Fe2Ni3Pt (space group C2/m) was studied in r2SCAN, where its formation enthalpy equals -0.14 eV atom⁻¹.

CoPa4O10 (space group I4/m) was studied in r2SCAN+U, where its formation enthalpy equals -3.60 eV atom⁻¹.

Within HSE06, Ba2NiAs2 (space group I4/mmm) (remark: doubtful: it includes the strain energy of another functional's geometry) is found to have a formation enthalpy of -0.89 eV atom⁻¹.

Within PBEsol, Al4NAs3 (space group Amm2) is found to have a formation enthalpy of -0.43 eV atom⁻¹.

Within optB88-vdW, AgSn2 (space group P63/mmc) is found to have a formation enthalpy of 0.11 eV atom⁻¹.

Within r2SCAN, La2O2(SeO4) (space group C2/c) is found to have a formation enthalpy of -2.58 eV atom⁻¹.

Within r2SCAN, Ac(HSO4)3 (space group P63) is found to have a formation enthalpy of -1.74 eV atom⁻¹.

Within LDA, TaPt (space group P4/mmm) is found to have a formation enthalpy of -0.67 eV atom⁻¹.